## GaVMoO6 (P42nm)
r²SCAN+U results
antiferromagnetic ordering temperature: 25 K
T_MF: 51 K
paramagnetic Curie temperature θ_p: 44 K
spin-wave bandwidth: 55 meV
maximum magnon velocity: 2.2 km s⁻¹
slowest spin-wave velocity v_sw: 0.79 km s⁻¹

## CuC10N4H4S4Cl2 (P-1)
r²SCAN+rVV10 results
antiferromagnetic ordering temperature: 1.8 K
T_MF: 4.4 K
paramagnetic Curie temperature θ_p: -4.4 K
spin-wave bandwidth: 2.3 meV
maximum magnon velocity: 2.0 km s⁻¹

## GaZrMoO6 (P42nm)
r²SCAN+U results
antiferromagnetic ordering temperature: 14 K
T_MF: 24 K
paramagnetic Curie temperature θ_p: -28 K
spin-wave bandwidth: 15 meV
maximum magnon velocity: 9.3 km s⁻¹
slowest spin-wave velocity v_sw: 3.8 km s⁻¹

## orthorhombic SrAcCuO4 (Cmcm)
r²SCAN results
antiferromagnetic ordering temperature: 441 K
T_MF: 837 K
paramagnetic Curie temperature θ_p: -651 K

## rhombohedral TiVO3 (R-3)
r²SCAN results
antiferromagnetic ordering temperature: 469 K
T_MF: 904 K
paramagnetic Curie temperature θ_p: -932 K
spin-wave bandwidth: 183 meV
maximum magnon velocity: 59 km s⁻¹
slowest spin-wave velocity v_sw: 24 km s⁻¹

## monoclinic MnPtPaO6 (C2/c)
r²SCAN results
antiferromagnetic ordering temperature: 56 K
T_MF: 67 K
paramagnetic Curie temperature θ_p: 12 K
spin-wave bandwidth: 13 meV
maximum magnon velocity: 3.5 km s⁻¹
slowest spin-wave velocity v_sw: 2.1 km s⁻¹

## triclinic CrSn2F6 (P-1)
r²SCAN+U+rVV10 results
antiferromagnetic ordering temperature: 1.8 K
T_MF: 2.5 K
paramagnetic Curie temperature θ_p: -0.54 K
spin-wave bandwidth: 0.46 meV
maximum magnon velocity: 0.19 km s⁻¹
slowest spin-wave velocity v_sw: 0.04 km s⁻¹

## monoclinic Pb2CrCl6 (P2_1/c)
r²SCAN+U+rVV10 results
antiferromagnetic ordering temperature: 3.0 K
T_MF: 4.0 K
paramagnetic Curie temperature θ_p: -0.32 K
spin-wave bandwidth: 0.75 meV
maximum magnon velocity: 0.37 km s⁻¹
slowest spin-wave velocity v_sw: 0.14 km s⁻¹